First-principles data

When Na5MnO4 (Pmn21) (at 300 K) is calculated with r2SCAN+U, the single-grain lattice thermal conductivity κ_l (a axis, 100 nm grain) is 2.0 W m⁻¹ K⁻¹, the intragrain lattice thermal conductivity along b for a grain size of 100 nm is 1.6 W m⁻¹ K⁻¹ and the phonon thermal conductivity in the c direction inside one 100 nm grain is 1.6 W m⁻¹ K⁻¹. We ran r2SCAN+rVV10 on Mg₂Al₂Te₂Se₃ (#164) (300 K) and found that its single-grain lattice thermal conductivity κ_l (a axis, 100 nm grain) is 3.4 W m⁻¹ K⁻¹, its intragrain lattice thermal conductivity along b for a grain size of 100 nm is 3.4 W m⁻¹ K⁻¹ and its phonon thermal conductivity in the c direction inside one 100 nm grain is 0.43 W m⁻¹ K⁻¹. We ran DFT (r2SCAN) on Cu₃ScS₃ (#148) (300 K) and found that its single-grain lattice thermal conductivity κ_l (a axis, 100 nm grain) is 1.1 W m⁻¹ K⁻¹, its intragrain lattice thermal conductivity along b for a grain size of 100 nm is 1.1 W m⁻¹ K⁻¹ and its phonon thermal conductivity in the c direction inside one 100 nm grain is 0.97 W m⁻¹ K⁻¹. We ran DFT (r2SCAN) on Na₃AlP₂ (#72) (300 K) and found that its single-grain lattice thermal conductivity κ_l (a axis, 100 nm grain) is 1.1 W m⁻¹ K⁻¹, its intragrain lattice thermal conductivity along b for a grain size of 100 nm is 1.1 W m⁻¹ K⁻¹ and its phonon thermal conductivity in the c direction inside one 100 nm grain is 1.8 W m⁻¹ K⁻¹. When Mn₅O₈ (#12) (600 K) is calculated with r2SCAN+U, the single-grain lattice thermal conductivity κ_l (a axis, 100 nm grain) is 3.8 W m⁻¹ K⁻¹, the intragrain lattice thermal conductivity along b for a grain size of 100 nm is 5.5 W m⁻¹ K⁻¹ and the phonon thermal conductivity in the c direction inside one 100 nm grain is 5.8 W m⁻¹ K⁻¹. When ScAl(BO₃)₂ (#148) (300 K) is calculated with DFT (r2SCAN), the single-grain lattice thermal conductivity κ_l (a axis, 100 nm grain) is 15 W m⁻¹ K⁻¹, the intragrain lattice thermal conductivity along b for a grain size of 100 nm is 15 W m⁻¹ K⁻¹ and the phonon thermal conductivity in the c direction inside one 100 nm grain is 12 W m⁻¹ K⁻¹. We ran DFT (r2SCAN) on LaZnAsO (R-3m) (at 300 K) and found that its single-grain lattice thermal conductivity κ_l (a axis, 100 nm grain) is 4.8 W m⁻¹ K⁻¹, its intragrain lattice thermal conductivity along b for a grain size of 100 nm is 4.8 W m⁻¹ K⁻¹ and its phonon thermal conductivity in the c direction inside one 100 nm grain is 2.2 W m⁻¹ K⁻¹. When BaSrCa₂Te₄ (#10) (600 K) is calculated with r2SCAN+rVV10, the single-grain lattice thermal conductivity κ_l (a axis, 100 nm grain) is 1.7 W m⁻¹ K⁻¹, the intragrain lattice thermal conductivity along b for a grain size of 100 nm is 1.7 W m⁻¹ K⁻¹ and the phonon thermal conductivity in the c direction inside one 100 nm grain is 1.7 W m⁻¹ K⁻¹. We ran r2SCAN+U on MgNiF5 (P21/c) (at 600 K) and found that its single-grain lattice thermal conductivity κ_l (a axis, 100 nm grain) is 1.9 W m⁻¹ K⁻¹, its intragrain lattice thermal conductivity along b for a grain size of 100 nm is 2.3 W m⁻¹ K⁻¹ and its phonon thermal conductivity in the c direction inside one 100 nm grain is 1.6 W m⁻¹ K⁻¹. We ran r2SCAN+rVV10 on ordered BaTe₀.₂S₀.₈ (#12) (300 K) and found that its single-grain lattice thermal conductivity κ_l (a axis, 100 nm grain) is 1.7 W m⁻¹ K⁻¹, its intragrain lattice thermal conductivity along b for a grain size of 100 nm is 2.0 W m⁻¹ K⁻¹ and its phonon thermal conductivity in the c direction inside one 100 nm grain is 1.8 W m⁻¹ K⁻¹. We ran DFT (r2SCAN) on Ga₂Al₂As₂O₉ (#55) (600 K) and found that its single-grain lattice thermal conductivity κ_l (a axis, 100 nm grain) is 2.1 W m⁻¹ K⁻¹ and its intragrain lattice thermal conductivity along b for a grain size of 100 nm is 2.1 W m⁻¹ K⁻¹. We ran r2SCAN+rVV10 on Ruddlesden-Popper Ba₃Zr₂S₇ (#136) (300 K) and found that its single-grain lattice thermal conductivity κ_l (a axis, 100 nm grain) is 1.2 W m⁻¹ K⁻¹, its intragrain lattice thermal conductivity along b for a grain size of 100 nm is 1.2 W m⁻¹ K⁻¹ and its phonon thermal conductivity in the c direction inside one 100 nm grain is 0.58 W m⁻¹ K⁻¹. When CuWO₃F₂ (#11) (600 K) is calculated with DFT (r2SCAN), the single-grain lattice thermal conductivity κ_l (a axis, 100 nm grain) is 2.5 W m⁻¹ K⁻¹, the intragrain lattice thermal conductivity along b for a grain size of 100 nm is 1.5 W m⁻¹ K⁻¹ and the phonon thermal conductivity in the c direction inside one 100 nm grain is 2.3 W m⁻¹ K⁻¹. We ran r2SCAN+U on MnNbO3 (P-1) (at 600 K) and found that its single-grain lattice thermal conductivity κ_l (a axis, 100 nm grain) is 3.0 W m⁻¹ K⁻¹, its intragrain lattice thermal conductivity along b for a grain size of 100 nm is 3.0 W m⁻¹ K⁻¹ and its phonon thermal conductivity in the c direction inside one 100 nm grain is 2.5 W m⁻¹ K⁻¹. When K₃Ca₂UO₆ (#12) (300 K) is calculated with r2SCAN+U, the single-grain lattice thermal conductivity κ_l (a axis, 100 nm grain) is 3.5 W m⁻¹ K⁻¹, the intragrain lattice thermal conductivity along b for a grain size of 100 nm is 3.2 W m⁻¹ K⁻¹ and the phonon thermal conductivity in the c direction inside one 100 nm grain is 2.6 W m⁻¹ K⁻¹. We ran r2SCAN+rVV10 on InTe (R3m) (at 600 K) and found that its single-grain lattice thermal conductivity κ_l (a axis, 100 nm grain) is 2.1 W m⁻¹ K⁻¹, its intragrain lattice thermal conductivity along b for a grain size of 100 nm is 2.1 W m⁻¹ K⁻¹ and its phonon thermal conductivity in the c direction inside one 100 nm grain is 0.41 W m⁻¹ K⁻¹. We ran r2SCAN+rVV10 on CuInTe₂ (#31) (300 K) and found that its single-grain lattice thermal conductivity κ_l (a axis, 100 nm grain) is 3.1 W m⁻¹ K⁻¹, its intragrain lattice thermal conductivity along b for a grain size of 100 nm is 2.5 W m⁻¹ K⁻¹ and its phonon thermal conductivity in the c direction inside one 100 nm grain is 2.4 W m⁻¹ K⁻¹. When Bi₂AsS₂ (#12) (300 K) is calculated with r2SCAN+rVV10, the single-grain lattice thermal conductivity κ_l (a axis, 100 nm grain) is 0.83 W m⁻¹ K⁻¹, the intragrain lattice thermal conductivity along b for a grain size of 100 nm is 2.6 W m⁻¹ K⁻¹ and the phonon thermal conductivity in the c direction inside one 100 nm grain is 0.85 W m⁻¹ K⁻¹. When Li2RuF6 (P42/mnm) (at 300 K) is calculated with DFT (r2SCAN), the single-grain lattice thermal conductivity κ_l (a axis, 100 nm grain) is 2.8 W m⁻¹ K⁻¹, the intragrain lattice thermal conductivity along b for a grain size of 100 nm is 2.8 W m⁻¹ K⁻¹ and the phonon thermal conductivity in the c direction inside one 100 nm grain is 2.2 W m⁻¹ K⁻¹. We ran DFT (r2SCAN) on BaTm₂O₄ (#62) (300 K) and found that its single-grain lattice thermal conductivity κ_l (a axis, 100 nm grain) is 3.2 W m⁻¹ K⁻¹, its intragrain lattice thermal conductivity along b for a grain size of 100 nm is 7.8 W m⁻¹ K⁻¹ and its phonon thermal conductivity in the c direction inside one 100 nm grain is 2.8 W m⁻¹ K⁻¹. We ran r2SCAN+rVV10 on SiTe (#36) (600 K) and found that its single-grain lattice thermal conductivity κ_l (a axis, 100 nm grain) is 4.3 W m⁻¹ K⁻¹, its intragrain lattice thermal conductivity along b for a grain size of 100 nm is 0.44 W m⁻¹ K⁻¹ and its phonon thermal conductivity in the c direction inside one 100 nm grain is 5.4 W m⁻¹ K⁻¹. We ran DFT (r2SCAN) on 6H-Ba₃EuRu₂O₉ (300 K) and found that its single-grain lattice thermal conductivity κ_l (a axis, 100 nm grain) is 1.1 W m⁻¹ K⁻¹, its intragrain lattice thermal conductivity along b for a grain size of 100 nm is 1.1 W m⁻¹ K⁻¹ and its phonon thermal conductivity in the c direction inside one 100 nm grain is 1.1 W m⁻¹ K⁻¹. When KYP₄O₁₂ (#15) (600 K) is calculated with DFT (r2SCAN), the single-grain lattice thermal conductivity κ_l (a axis, 100 nm grain) is 1.1 W m⁻¹ K⁻¹, the intragrain lattice thermal conductivity along b for a grain size of 100 nm is 1.0 W m⁻¹ K⁻¹ and the phonon thermal conductivity in the c direction inside one 100 nm grain is 0.97 W m⁻¹ K⁻¹. When perovskite DyCoO₃ (600 K) is calculated with r2SCAN+U, the single-grain lattice thermal conductivity κ_l (a axis, 100 nm grain) is 3.7 W m⁻¹ K⁻¹, the intragrain lattice thermal conductivity along b for a grain size of 100 nm is 3.6 W m⁻¹ K⁻¹ and the phonon thermal conductivity in the c direction inside one 100 nm grain is 3.4 W m⁻¹ K⁻¹.